First-principles data

Formula  Space group  Functional  Real dielectric function ε$_{1}$(633 nm)  Imaginary part of the dielectric function at 633 nm
Pd2SnSb  Pbcm  r2SCAN meta-GGA  -12  15
Ca4PdPt2Ag  R-3m  r2SCAN meta-GGA  -12  11